First-principles data

1. Au<sub>4</sub>Cu<sub>3</sub> (space group I4/mmm): PBEsol unit cell volume 204.3 Å³, number of formula units Z 2, volume per atom 14.59 Å³
2. HoV<sub>2</sub>Ru<sub>4</sub>Ge<sub>2</sub> (space group P4/mmm): PBE volume of the unit cell (Z = 1) 143.7 Å³
3. PbHg<sub>4</sub>Se<sub>5</sub> (space group Imm2): r2SCAN volume of the conventional unit cell (20 atoms) 626.9 Å³
4. Y3Sc3IrGe2 (space group Amm2): r2SCAN unit cell volume (Z = 2) 411.5 Å³, volume per atom 22.86 Å³
5. rock-salt SnP (space group Fm-3m): PET-MAD-S 1.6 (machine-learned potential) volume of the conventional unit cell 171.0 Å³, number of formula units Z 4
6. V<sub>2</sub>MoSi (space group P4<sub>2</sub>/mmc): r2SCAN volume of the unit cell (8 atoms) 107.3 Å³, volume per atom 13.42 Å³
7. TaW<sub>7</sub> (space group P4/mmm): EAM (force field) volume of the conventional unit cell 128.4 Å³, number of atoms in the cell 8, volume per atom 16.05 Å³
8. rock-salt HfN: PBEsol cell volume (8 atoms) 90.55 Å³
9. VCrSe<sub>2</sub> (space group C2/m): SevenNet-l3i5 (machine-learned potential) (remark: doubtful) volume of the unit cell 145.0 Å³, number of atoms in the cell 8, volume per atom 18.12 Å³
10. sulvanite (Cu<sub>3</sub>VS<sub>4</sub>): RPBE cell volume (8 atoms) 168.8 Å³
11. TaAl (space group Cmmm): PBE unit-cell volume (4 atoms) 67.22 Å³
12. BiPSeTe<sub>2</sub> (space group R3m): PET-MAD-S 1.6+D3(BJ) (machine-learned potential) unit cell volume (hexagonal axes) 422.1 Å³, number of atoms in the cell 15
13. CaZr(SO4)F4 (space group I-4): HSE06 unit-cell volume (Z = 2) 281.4 Å³
14. B1 MgO: PET-OMat-S (machine-learned potential) unit-cell volume 77.13 Å³, number of atoms in the cell 8
15. Au4Cr (space group I4/m): r2SCAN (remark: not the ground state) unit cell volume 171.2 Å³, number of formula units Z 2
16. LuScFe<sub>4</sub>C<sub>4</sub> (space group F222): HSE06 volume of the unit cell (Z = 4) 413.2 Å³, volume per atom 10.33 Å³
17. TiBi<sub>2</sub>H (space group R3m): optB86b-vdW volume of the conventional unit cell (hexagonal axes, Z = 3) 244.6 Å³, volume per atom 20.38 Å³
18. UOS (space group P4/nmm): PBEsol conventional cell volume (Z = 2) 92.60 Å³, volume per atom 15.43 Å³
19. PbCd3S4 (space group Cm): PBEsol cell volume V 402.5 Å³, number of atoms in the cell 16, volume per atom 25.15 Å³
20. In3Al3PSb5 (space group P3m1): LDA conventional cell volume 355.6 Å³, number of formula units Z 1
21. Cs2Al4O7 (space group C2/m): r2SCAN cell volume V 413.4 Å³, number of formula units Z 2
22. BaNiTe<sub>3</sub> (space group P2<sub>1</sub>/m): r²SCAN+rVV10 unit cell volume 619.6 Å³, number of atoms in the cell 20
23. NaLiSrS<sub>2</sub> (space group P3m1): r²SCAN+rVV10 volume of the conventional unit cell (Z = 1) 112.8 Å³
24. RuIn<sub>3</sub> (space group P4<sub>2</sub>/mnm): r2SCAN cell volume V (Z = 4) 361.1 Å³
25. ScTaO4 (space group Pc): SevenNet-0 (machine-learned potential) unit cell volume 134.4 Å³, number of atoms in the cell 12
26. CdZrF<sub>6</sub> (space group R-3): HSE06 cell volume (hexagonal axes) 459.0 Å³, number of formula units Z 3
27. TiIn<sub>4</sub>N<sub>5</sub> (space group I-4m2): PBEsol cell volume (Z = 2) 295.6 Å³, volume per atom 14.78 Å³
28. Fe<sub>9</sub>Se<sub>2</sub>S<sub>6</sub> (space group I4/mmm): PBEsol unit-cell volume (34 atoms) 471.1 Å³
29. In<sub>3</sub>GaP<sub>4</sub> (space group Pmm2): MACE-MPA-0 (machine-learned potential) unit-cell volume 201.9 Å³, number of formula units Z 1
30. RbAlO2 (space group I-42d): PBEsol unit cell volume (Z = 4) 246.2 Å³
31. MgAgZn2Te4 (space group Ama2): PBEsol conventional cell volume 951.0 Å³, number of atoms in the cell 32, volume per atom 29.72 Å³
32. α-NaAlO2 (space group R-3m): PET-OMAD-S+D3(BJ) (machine-learned potential) unit cell volume (hexagonal axes) 111.0 Å³, number of atoms in the cell 12